Simulation summary

Compound, Symmetry, System, Theory, Result
tetragonal CsNiPS₄, No. 140, -, r²SCAN+rVV10, S NQCC (absolute value) 26.3 MHz; max. NQR freq. (S) 14.3 MHz
tetragonal BaLa₂ZnO₅, No. 140, at a temperature of 300 K, r²SCAN, phonon frequency below which 50% of the heat is carried for a grain size of 100 nm 67 cm-1; phonon frequency below which 90% of the heat is carried for a grain size of 100 nm 256 cm-1
tetragonal La₂TaIr₄Ge₃, No. 115, -, r²SCAN, Ta NQCC (absolute value) 588 MHz; max. NQR freq. (Ta) 126 MHz
alpha-Sr2CrO4, I4/mmm, -, r²SCAN+U and HSE06, highest polar LO phonon frequency 743 cm-1